DFT results

Crystal	Space group	Functional	Remark	Result
molybdenum aluminum germanide (Mo4Al3Ge5)	Pm	r2SCAN meta-GGA	-	unit-cell volume (12 atoms) 189.4 Å³
silver oxide (Ag7O4)	R-3m	r2SCAN meta-GGA	-	volume of the unit cell (hexagonal axes, Z = 3) 606.5 Å³; volume per atom 18.38 Å³
intermetallic PbSn	Pmna	vdW-DF-cx	-	unit cell volume (Z = 4) 305.9 Å³; volume per atom 38.24 Å³
PuSI	Pmmn	r2SCAN+rVV10	-	cell volume V 215.0 Å³; number of atoms in the cell 6; volume per atom 35.84 Å³
RbTaF3	Pm-3m	PBE+rVV10L	doubtful: a missing or small moment may come from starting with too little spin, or none	cell volume V 81.74 Å³; number of formula units Z 1; volume per atom 16.35 Å³
GeNaSe5Sr5	P-42m	r2SCAN meta-GGA	-	unit cell volume (48 atoms) 1451 Å³; volume per atom 30.22 Å³
Zn4SbPI2	I-42m	r2SCAN+rVV10	-	unit cell volume (16 atoms) 441.6 Å³
scandium iron germanide (ScFe2Ge2)	Pbcm	DFT (PBE)	-	unit cell volume (20 atoms) 287.8 Å³
Fr4Ag3F10	I4/mmm	r2SCAN meta-GGA	-	conventional cell volume 661.3 Å³; number of formula units Z 2
H2MgO2Sr2	I4/mmm	HSE06 hybrid DFT	-	unit-cell volume (Z = 2) 206.2 Å³; volume per atom 14.73 Å³
Th2AsN2	P-3m1	r2SCAN+rVV10	-	unit cell volume 102.8 Å³; number of formula units Z 1
intermetallic BaGa2	I4_1/amd	PET-MAD-S 1.6 (machine-learned potential)	-	unit cell volume 340.7 Å³; number of formula units Z 4
manganese cobalt bismuth antimonide (MnCoBi3Sb)	Pm	DFT (PBE)	-	unit cell volume 144.5 Å³; number of atoms in the cell 6
HgBe2SSe2	P3m1	DFT-LDA	-	volume of the conventional unit cell 113.2 Å³; number of atoms in the cell 6
intermetallic Pt2Ni5Ga2	C2/m	MACE-MPA-0 (machine-learned potential)	-	cell volume (Z = 2) 227.6 Å³
Hf2TiC3	Immm	DFT (PBEsol)	-	cell volume 138.3 Å³; number of formula units Z 2; volume per atom 11.52 Å³
half-Heusler titanium cobalt antimonide	F-43m	DFT (PBE)	-	cell volume V 204.3 Å³; number of atoms in the cell 12; volume per atom 17.02 Å³
Ca3Pt2Zn2P4	P-3m1	r2SCAN meta-GGA	-	unit cell volume 215.2 Å³; number of atoms in the cell 11
chromium manganese boride (Cr3MnB4)	Pmm2	r2SCAN meta-GGA	-	conventional cell volume (8 atoms) 66.48 Å³; volume per atom 8.310 Å³
zirconium indium antimonide (Zr10In3Sb3)	P-62m	r2SCAN+rVV10	-	unit cell volume 359.2 Å³; number of atoms in the cell 16; volume per atom 22.45 Å³
Cu2InAlTeSe3	P1	HSE06 hybrid DFT	-	unit cell volume 198.0 Å³; number of formula units Z 1
ordered CaGa1.5Al0.5	Cm	r2SCAN meta-GGA	-	unit-cell volume 255.4 Å³; number of atoms in the cell 12
KNbO6SrZr	P4/nmm	PET-MAD-S 1.6 (machine-learned potential)	-	unit cell volume (Z = 2) 271.6 Å³; volume per atom 13.58 Å³
intermetallic MoPtAgAl	F-43m	HSE06 hybrid DFT	-	conventional cell volume (Z = 4) 251.6 Å³
C15H11FO	Cc	r2SCAN+rVV10	-	volume of the conventional unit cell (112 atoms) 1042 Å³
Ag3AsSe4	P-43m	BLYP	-	unit cell volume 237.7 Å³; number of formula units Z 1
F8NSb	P1	r2SCAN+D4	-	unit cell volume 143.2 Å³; number of formula units Z 1
ordered Sn0.5Si0.5C	R3m	r2SCAN+rVV10	-	unit cell volume (hexagonal axes) 323.0 Å³; number of atoms in the cell 24
GeNdRh2Si	P4/mmm	r2SCAN meta-GGA	-	cell volume V (10 atoms) 175.2 Å³
intermetallic Ta2HfW5	P-4m2	DFT (PBEsol)	-	volume of the conventional unit cell (Z = 1) 132.2 Å³
ruthenium carbide (Ru2C)	Pnnm	DFT (PBEsol)	-	cell volume V 66.88 Å³; number of formula units Z 2; volume per atom 11.15 Å³
gadolinium titanate pyrochlore	-	r2SCAN meta-GGA	-	unit cell volume (Z = 8) 1054 Å³